When SrPbLa4O8 (space group Amm2) is calculated with BLYP, the unit cell volume is 525.6 Å³ and the number of formula units Z is 2.
We ran DFT (r2SCAN) on WMoSn (space group I4/mmm) and found that its unit cell volume is 224.2 Å³ and its number of atoms in the cell is 12.
We ran HISS+SOC on RuIrNi4Si6 (space group Pmm2) and found that its unit cell volume (Z = 1) is 140.9 Å³.
When Y2PSb (space group P4/mmm) is calculated with MACE-MPA-0 (machine-learned potential), the unit cell volume (4 atoms) is 106.2 Å³ and the volume per atom is 26.56 Å³.
We ran DFT (r2SCAN) on Be3(PO4)2·2H2O (space group C2/c) and found that its unit cell volume (Z = 4) is 692.4 Å³ and its volume per atom is 9.110 Å³.
When YGa3Al4N8 (space group Pm) is calculated with PET-MAD-S 1.6 (machine-learned potential), the unit cell volume is 186.4 Å³, the number of formula units Z is 1 and the volume per atom is 11.65 Å³.
When AgPd (space group I41/amd) is calculated with TM, the unit cell volume (Z = 4) is 125.4 Å³.
When rutile VO2 (space group P42/mnm) is calculated with DFT (PBEsol), the unit cell volume is 57.77 Å³, the number of atoms in the cell is 6 and the volume per atom is 9.627 Å³.
We ran EAM (force field) on NiPtCu2 (space group I4/mmm) and found that its unit cell volume (8 atoms) is 93.72 Å³ and its volume per atom is 11.71 Å³.
We ran DFT (PBEsol) on TaPd2Cu (space group P4/mmm) and found that its unit cell volume (4 atoms) is 57.75 Å³.
When La4AuAg2Ga (space group R-3m) is calculated with DFT (PBEsol), the unit cell volume (hexagonal axes, 24 atoms) is 624.3 Å³ and the volume per atom is 26.01 Å³.
When HfTiPd4Al2 (space group P-6m2) is calculated with PET-MAD-S 1.6 (machine-learned potential), the unit cell volume is 130.1 Å³, the number of atoms in the cell is 8 and the volume per atom is 16.27 Å³.
When Mo5B6 (space group Cmmm) is calculated with DFT (r2SCAN), the unit cell volume is 216.7 Å³ and the number of atoms in the cell is 22.
We ran DFT (LDA) on SiTe (space group Cmc21) and found that its unit cell volume (8 atoms) is 216.2 Å³ and its volume per atom is 27.03 Å³.
We ran HSE06+D3 on CdZn2Se3 (space group Cc) and found that its unit cell volume is 573.1 Å³ and its number of atoms in the cell is 24.
When RhCo (space group R-3m) is calculated with DFT (PBEsol), the unit cell volume (hexagonal axes) is 73.64 Å³, the number of atoms in the cell is 6 and the volume per atom is 12.27 Å³.
We ran DFT (r2SCAN) on Sn5O(AsO4)6 (space group R-3) and found that its unit cell volume (hexagonal axes, 108 atoms) is 1753 Å³.
When VGeP (space group I4mm) is calculated with DFT (r2SCAN), the unit cell volume (Z = 2) is 80.40 Å³.
When YHfNi4 (space group F-43m) is calculated with vdW-DF-C09, the unit cell volume is 332.4 Å³ and the number of atoms in the cell is 24.
We ran DFT (r2SCAN) on MgHf2Pt4Zn (space group R-3m) and found that its unit cell volume (hexagonal axes, 24 atoms) is 399.4 Å³.
When RuNi5Sn2 (space group I4/mmm) is calculated with DFT (r2SCAN), the unit cell volume (16 atoms) is 210.9 Å³.
We ran r2SCAN+rVV10 on InNbF8 (space group Cmmm) and found that its unit cell volume (20 atoms) is 259.4 Å³.
We ran DFT (PBEsol) on Ta3Si4As2 (space group C222) and found that its unit cell volume (Z = 2) is 268.8 Å³ and its volume per atom is 14.93 Å³.
When TiNi2 (space group Cmcm) is calculated with r2SCAN+rVV10, the unit cell volume is 143.9 Å³ and the number of formula units Z is 4.
We ran DFT (r2SCAN) on Tl3CuBr5 (space group C2/c) and found that its unit cell volume (36 atoms) is 1152 Å³.
We ran hybrid DFT (HSE06) on Mn5Ga2Ge (space group I-4m2) (remark: not the ground state) and found that its unit cell volume (16 atoms) is 264.8 Å³.
When BaB2O4 (space group Pnnm) is calculated with DFT (r2SCAN), the unit cell volume (Z = 4) is 332.6 Å³.
We ran PET-MAD-S 1.6 (machine-learned potential) on Y5Cu4Ga (space group P4/mmm) and found that its unit cell volume (10 atoms) is 211.5 Å³.
We ran MACE-MPA-0 (machine-learned potential) on Pb2NbSnO6 (space group I4/m) and found that its unit cell volume is 280.0 Å³ and its number of atoms in the cell is 20.
We ran MACE-MPA-0 (machine-learned potential) on Nb10C7 (space group C2/m) and found that its unit cell volume is 440.6 Å³, its number of atoms in the cell is 34 and its volume per atom is 12.96 Å³.
When TiRhCuGa (space group F-43m) is calculated with rMS-RPBEl, the unit cell volume (16 atoms) is 222.8 Å³.
We ran DFT (r2SCAN) on TiMn3B4 (space group Pm) and found that its unit cell volume is 72.64 Å³ and its number of atoms in the cell is 8.